## YRu$_{3}$B$_{2}$(30$\bar{3}$1) slab (P6/mmm)
DFT (PBEsol) results
work function: 4.17 eV

## LiEu4(CN2)3I3 (P63/mmc), (10-10) surface, ending in I over 2 Eu
DFT (r2SCAN) results
work function: 2.03 eV